DFT results

We ran r2SCAN on BaIrGeO6 (space group P312) (-1% equibiaxial strain in (0001)) and found that its electron spin polarization in an energy window around E_F is 81.86 %, its maximum site-projected spin moment is 1.540 Bohr magnetons, its E(ε) − E(0) is 2.389 meV per atom and its mean in-plane stress σ_∥ (positive = tensile) is -2.638 GPa.

We ran HSE06+D3(BJ) on HfVSe4 (space group P21/m) (remark: doubtful: the cells may be in different spin or electronic states, so their differences needn't come from the stated change) and found that its electron spin polarization in an energy window around E_F is 47.32 % and its maximum site-projected spin moment is 1.587 Bohr magnetons.

When FeCo2Ga3 (space group P4/mmm) (+3% biaxial strain in the (001) plane, other dimensions held) is calculated with r2SCAN, the electron spin polarization in an energy window around E_F is -29.94 % and the maximum site-projected spin moment is 2.188 Bohr magnetons.

We ran HSE06 on the (11-20) surface of IrCo4Ag3 (space group P3m1) (4.0-Å-thick slab) (remark: doubtful) and found that its electron spin polarization in an energy window around E_F is 26.82 %.

When HfCo2Cu (space group P4/mmm) (with the lattice vectors of HfRh2Cu) is calculated with r2SCAN (remark: doubtful), the electron spin polarization in an energy window around E_F is -41.22 %.

When TiCrC (space group P-62m) is calculated with PBEsol, the electron spin polarization in an energy window around E_F is -26.71 % and the maximum site-projected spin moment is 0.885 Bohr magnetons.

We ran HSE06 on Hf5Fe4Al (space group P4/mmm) (remark: doubtful) and found that its electron spin polarization in an energy window around E_F is 36.13 %.